DFT results

Q: What does DFT-r2SCAN give for Cs2ZnSnTe4 [I-42m]?
A: The magnetic moment per atom is 0.00 Bohr magnetons per atom.